Computed values

According to HSE06, a carbon–nickel defect pair (C_{Si}–Ni_{i}) in diamond cubic silicon (remark: shallow levels aren't counted) has a most favorable charge state for all EF from VBM to CBM of 0 e.

According to HSE06, a tantalum–vacancy defect pair (Ta_{W}–Va_{Se}) in 2H-tungsten diselenide in P63/mmc (remark: shallow levels aren't counted) has a most favorable charge state for all EF from VBM to CBM of -1 e.

According to HSE06, a scandium-on-aluminum substitution (Sc_{Al}) in wurtzite aluminum nitride (remark: shallow levels aren't counted) has a most favorable charge state for all EF from VBM to CBM of 0 e.